DFT results

[HSE06+SOC] HgBeTe2 [Cm], electrons: Seebeck coefficient at 900 K (doping 1e+18 per cm³) = -644 μV/K, Seebeck coefficient at 900 K (doping 1e+19 per cm³) = -448 μV/K, Seebeck coefficient at 900 K (doping 1e+20 per cm³) = -260 μV/K, Seebeck coefficient at 900 K (doping 1e+21 per cm³) = -103 μV/K
[r2SCAN+SOC] BiCuW2O8 [P-1], hole carriers (remark: The undoped crystal's own electrons and holes change the coefficient by 10 μV/K or more up to 10¹⁸ per cm³ at 600 K and up to 10¹⁹ at 900 K, and the second set's often at heavier doping and lower temperature too. Those values, of which some even have their sign reversed, hang on the gap, and on giving electrons and holes the same relaxation time. r2SCAN usually makes a gap too narrow. HSE06 gives these bands a gap of 1.81 eV; The holes are so heavy that they may hop rather than move in bands, which the calculation assumes): Seebeck coefficient at 900 K (doping 1e+18 per cm³) = -372 μV/K, Seebeck coefficient at 900 K (doping 1e+19 per cm³) = 214 μV/K, Seebeck coefficient at 900 K (doping 1e+20 per cm³) = 389 μV/K, Seebeck coefficient at 900 K (doping 1e+21 per cm³) = 193 μV/K
[r2SCAN+SOC] C3H10CaCl2N2O4 [P-1], hole carriers (remark: The holes are so heavy that they may hop rather than move in bands, which the calculation assumes): Seebeck coefficient at 900 K (doping 1e+18 per cm³) = 820 μV/K, Seebeck coefficient at 900 K (doping 1e+19 per cm³) = 622 μV/K, Seebeck coefficient at 900 K (doping 1e+20 per cm³) = 423 μV/K, Seebeck coefficient at 900 K (doping 1e+21 per cm³) = 225 μV/K
[r2SCAN+SOC] Rb3MgH5 [I4/mcm], electron transport: Seebeck coefficient at 900 K (doping 1e+18 per cm³) = -719 μV/K, Seebeck coefficient at 900 K (doping 1e+19 per cm³) = -521 μV/K, Seebeck coefficient at 900 K (doping 1e+20 per cm³) = -324 μV/K, Seebeck coefficient at 900 K (doping 1e+21 per cm³) = -140 μV/K